First-principles data

According to HSE, YAgSeS in #8 has a volume of the unit cell (16 atoms) of 398.8 Å³. According to GGA-PBEsol, KTlO in #12 has a unit cell volume (12 atoms) of 275.9 Å³. At the SevenNet-l3i5 (machine-learned potential) level, Hf2SnO6 in Immm shows a unit-cell volume of 199.2 Å³, a number of formula units Z of 2 and a volume per atom of 11.07 Å³. According to GGA-PBEsol, Zr2Nb in Cmcm has a volume of the conventional unit cell of 245.1 Å³, a number of formula units Z of 4 and a volume per atom of 20.43 Å³. According to MACE-MPA-0 (machine-learned potential), Ga2Al3BSb4As2 in #8 has a unit cell volume of 613.3 Å³ and a number of atoms in the cell of 24. At the SevenNet-0 (machine-learned potential) level, CeAg3As2 in P-3m1 shows a unit-cell volume of 123.6 Å³ and a number of atoms in the cell of 6. At the r²SCAN level, CePt in #63 shows a unit cell volume (8 atoms) of 192.9 Å³. According to PET-OMat-S (machine-learned potential), RuAl8 in #139 has a volume of the unit cell (18 atoms) of 280.9 Å³. At the r2SCAN+rVV10 level, LuTe3 in P4/nmm shows a conventional cell volume (Z = 2) of 241.3 Å³. At the GGA-PBE level, YBiSe3 in #62 shows a cell volume of 541.0 Å³ and a number of atoms in the cell of 20. According to r²SCAN, Y2MnSi2 in C2/m has a unit-cell volume of 404.0 Å³ and a number of formula units Z of 4. According to r²SCAN, Ca2Rh2Fe2As3P in #5 (remark: doubtful: it relaxed to a cell whose proportions differ from the given one's by over 8%) has a unit cell volume (20 atoms) of 345.5 Å³. According to r2SCAN+rVV10, orthorhombic SnSe in #62 has a cell volume of 217.3 Å³, a number of formula units Z of 4 and a volume per atom of 27.16 Å³. At the r2SCAN+rVV10 level, La2NiGa10 in I4/mmm shows a unit cell volume (Z = 2) of 485.4 Å³ and a volume per atom of 18.67 Å³. At the HSE level, Ag2ZnSiO4 in #7 shows a conventional cell volume of 211.0 Å³ and a number of formula units Z of 2. According to GAM, Mg3Y3RhSi2 in P-62m has a volume of the conventional unit cell (Z = 1) of 186.7 Å³.